DFT results

Lu6RhN4 (space group I4/mmm), (112) surface
functional: r²SCAN
surface energy γ: 1.32 J/m2

HgZn3Se4 (space group #31), V_Zn, under growth conditions most conducive to the defect, on the 2a site at (0, 0.83, 0.49)
functional: r²SCAN+rVV10 with HSE06 band edges
defect formation energy of the -2 charge state for EF at the valence band edge: 2.73 eV

La5ScAg6 (space group #71)
functional: r²SCAN
CIELAB lightness: 76
a* value: -2
yellowness (b*): 4
metric chroma C*ab: 5

Mn2PdNi6 (space group #12)
functional: SevenNet-0 (machine-learned potential)
formation energy from the elements: -0.07 eV/atom

Mn3Se2S2 (space group #2)
functional: r²SCAN
net magnetic moment μ: 0.00 μB/atom

CdInSbTe (space group #160)
functional: r²SCAN
formation energy from the elements: -0.39 eV/atom

Ag3Zn2In (space group #164)
functional: r²SCAN
bulk modulus B0: 94 GPa

Ba3CaAu (space group #221), 197Au Mössbauer spectrum
functional: r²SCAN
quadrupole splitting (QS) at the Au site: 0.00 mm/s

CsGeVI6 (space group #5)
functional: r²SCAN+U+rVV10
Ge quadrupolar coupling magnitude: 0.692 MHz
highest Ge NQR frequency: 0.111 MHz
Vzz(V): 6.05 ×10²¹ V/m²
EFG asymmetry parameter η at the V site: 0.02
V quadrupolar coupling magnitude: 7.60 MHz
highest V NQR frequency: 1.63 MHz

SrTa2O6 (space group #12), at a temperature of 600 K
functional: r²SCAN
wavenumber below which vibrational modes carry 50% of the heat current: 59 cm-1
wavenumber below which vibrational modes carry 90% of the heat current: 363 cm-1

TlFe2Cl6 (space group #5)
functional: r²SCAN+U+rVV10
mh* (∥ c): 6.3 mₑ

Y5PtAu4 (space group #123)
functional: r²SCAN
reflectance (λ = 450 nm): 30 %
reflectance (λ = 550 nm): 36 %
reflectance (λ = 633 nm): 53 %
reflectance (λ = 650 nm): 57 %

Pt2InSb (space group P-6m2)
functional: r²SCAN
D(EF) with spin-orbit interaction: 0.37 per eV per atom

YAlS3 (space group #62)
functional: r²SCAN
Fröhlich coupling constant α for holes: 1.57
Eb (hole polaron): 71 meV
hole-polaron mass m_pol: 1.1 mₑ
averaged LO-phonon energy ELO: 44 meV

V2WMn (space group #123)
functional: r²SCAN
formation energy from the elements: -0.10 eV/atom

Ti3MoZn2 (space group #65)
functional: r²SCAN
rigidity modulus: 53.2 GPa
Young's modulus (Y): 141 GPa
ν: 0.33
crystallographic density Dx: 6.61 g/cm^3
bulk modulus (K): 135 GPa
universal elastic anisotropy index: 0.57